First-principles data

PBEsol with the coupling to phonons gives TlIn2Bi2 in P-3m1, trigonal a Sommerfeld coefficient γ of 7.23 mJ/(mol K²).
LDA (VWN) gives Au in Fm-3m a density of states within about 0.4 eV of the Fermi level of 0.306 states/eV per atom.
LDA predicts that rock-salt lanthanum monosulfide in Fm-3m, cubic has an elastic constant C44 of 22.98 GPa, a Drude plasma energy (mean over directions) of 5.967 eV, a resistivity times mean free path, ρλ (mean over directions) of 10.82 10⁻¹⁶ Ω m², a Poisson's ratio (Hill average) of 0.298, a longitudinal speed of sound in a polycrystal of 5.131 km/s and a transverse speed of sound in a polycrystal of 2.753 km/s.
r2SCAN gives KBa in P-3m1, trigonal a density of 2.04 g/cm³ and a cohesive energy of 1.43 eV/atom.
r2SCAN, from the optical spectrum gives ScHf3Ni2 in Fmm2, orthorhombic a plasma energy of the free electrons of 3.12 eV.
PBE gives the (11-20) facet of HfZr2S6 in P-3m1, trigonal (7.0 Å film) a calculated smallest direct gap of 1.201 eV.
WC predicts that Zn2STe in R3m (remark: doubtful: the gap is so narrow that the bands may be inverted) has an electron effective mass of 0.10 electron masses.
PBEsol predicts that MgZnO2 in P4/mmm, tetragonal (+4.5% shear strain between [001] and [100]) has a bulk modulus of 174 GPa.
rev-vdW-DF2 gives TiMoSe4 in P-6m2, hexagonal a volume of 21.1 Å³ per atom.
PBE gives TiMnFe2Sb2 in P-4m2, tetragonal a density of 7.54 g/cm³, an energy above competing phases of 25 meV/atom, a cohesive energy of 4.24 eV/atom and a states at Fermi level of 0.70 per eV per atom.
r2SCAN gives Si2N in P42/mnm a volume of 22.2 Å³ per atom.
r2SCAN+rVV10 gives (ClO2F)4(Cl2) in P-1, triclinic a magnetic moment of 0.00 μB per atom.
r2SCAN+D4 gives PtGeTe in P2_13, cubic a formation energy of -0.49 eV per atom.
r2SCAN gives ThPb in P2_13, cubic a formation energy of -0.28 eV per atom.
r2SCAN+rVV10 gives VO2(ClO2) in P1, triclinic (no spin) a formation energy of -1.34 eV per atom.
r2SCAN+rVV10 predicts that gamma-GaSe in R3m has a hole mass in the heaviest direction of 1.60 mₑ, a holes' distance to the next band at their edge of 1.30 eV, an electrons' least distance to the next band, among the states near their edge of 0.56 eV, a holes' least distance to the next band, among the states near their edge of 1.21 eV and a mean hole mass within the layers of 1.60 mₑ. In the lab, GaSe (phase not stated) shows a hole mass of 0.5 m_e (density-of-states, approximate value, p-type, Hall constant).